CrFe2Ru (I4/mmm) by RPA@PBEsol (remark: doubtful: it includes the strain energy of another functional's geometry) -> heat of formation 0.14 eV per atom
LiAgGa$_2$Te$_4$ (I$\bar{4}$) by r2SCAN+rVV10 -> heat of formation -0.51 eV per atom
Sc3FeRh4 (P4/mmm) by DFT (r2SCAN) -> heat of formation -0.83 eV per atom
magnesium tellurite molybdate (MgMoTeO$_6$) (P2$_1$2$_1$2) by r2SCAN+rVV10 -> heat of formation -2.05 eV per atom